DFT results

CuAu-I AlGaAs2 by GGA-PBE -> calculated minimum direct band gap 0.849 eV
Sr2PdGe2O7 (C2/c) by r²SCAN -> E_form -2.05 eV per atom
MgCdBeS3 (P3m1) by GGA-PBE -> directional harmonic mean hole mass ⟨1/m_h*⟩⁻¹ 0.535 m_0
NbRe2B (Pnma) by r²SCAN -> magnetic moment per atom 0.00 μB/atom